- Bi2ClO4Yb (P4/mmm): r²SCAN and HSE06 wavenumber of the most intense infrared band 285 cm-1, maximum IR mode intensity 3786 km/mol, infrared intensity sum 6326 km/mol, highest polar LO phonon frequency 560 cm-1
- spinel MgSe4Y2: r²SCAN+rVV10 and r²SCAN wavenumber of the most intense infrared band 156 cm-1, maximum IR mode intensity 1273 km/mol, infrared intensity sum 2415 km/mol, highest polar LO phonon frequency 292 cm-1
- La3O9Re2 (P-1): r2SCAN meta-GGA wavenumber of the most intense infrared band 600 cm-1, maximum IR mode intensity 1165 km/mol, infrared intensity sum 14366 km/mol, highest polar LO phonon frequency 719 cm-1
- GdO3Sc (P6_3/mmc): r²SCAN and HSE06 wavenumber of the most intense infrared band 295 cm-1, maximum IR mode intensity 2100 km/mol, infrared intensity sum 4862 km/mol, highest polar LO phonon frequency 706 cm-1
- LiBa2ReN4 (P21/m): r2SCAN meta-GGA wavenumber of the most intense infrared band 826 cm-1, maximum IR mode intensity 1583 km/mol, infrared intensity sum 6494 km/mol, highest polar LO phonon frequency 979 cm-1
- Ba3MoO9Zr2 (C2/m): r²SCAN+U and HSE06 wavenumber of the most intense infrared band 501 cm-1, maximum IR mode intensity 2516 km/mol, infrared intensity sum 20965 km/mol, highest polar LO phonon frequency 785 cm-1
- Ag2GeS3 (Cc): r2SCAN meta-GGA wavenumber of the most intense infrared band 413 cm-1, maximum IR mode intensity 295 km/mol, infrared intensity sum 1480 km/mol, highest polar LO phonon frequency 434 cm-1